First-principles data

Within GGA-PBEsol, Tl2HfZrS4Cl2 (Pm) is found to have a transverse speed of sound in a polycrystal of 1.440 km/s and an elastic Debye temperature of 162.9 K. Within r²SCAN+rVV10, monoclinic PtPdK4As2 (C2/m) is found to have an energy of formation of -0.52 eV/atom. cubic CdNi4Yb (F-43m) (-3% biaxial strain parallel to (111), zero out-of-plane strain) was studied in r²SCAN, where its density of states within about 0.2 eV of the Fermi level equals 2.439 states/eV per atom, its energy relative to the unstrained cell equals 28.63 meV/atom and its mean in-plane stress, positive in tension equals -12.04 GPa. Within GGA-PBEsol, triclinic GaAlIn2S4 (P1) is found to have an energy of formation of -0.66 eV/atom. Within r²SCAN+rVV10, orthorhombic SnCdAg2S4 (Pmn21) is found to have a rms displacement along one axis at 298 K (Ag) of 0.200 Å, a rms displacement along one axis at 298 K (Cd) of 0.155 Å, a rms displacement along one axis at 298 K (Sn) of 0.121 Å and a rms displacement along one axis at 298 K (S) of 0.144 Å. GaCr2C MAX phase (P63/mmc) was studied in SCAN, where its theoretical band gap equals 0.00 eV. Experiment gives it a band gap of 0 eV (Cr2AlC type, a metal, no gap). Within r²SCAN+rVV10, Rb3In2Bi3 (Cmcm) is found to have a density of 6.05 g/cm³, an energy above competing phases of 14 meV/atom, a cohesive energy of 2.36 eV/atom and a states at Fermi level of 0.06 per eV per atom. Within r²SCAN+rVV10, trigonal Se is found to have a Fröhlich coupling α of the electrons of 0.12, a binding of the electrons' large polaron of 2.1 meV, a mass of the electrons' large polaron of 0.218 mₑ, a Fröhlich coupling α of the holes of 0.22, a binding of the holes' large polaron of 3.87 meV and a mass of the holes' large polaron of 0.430 mₑ.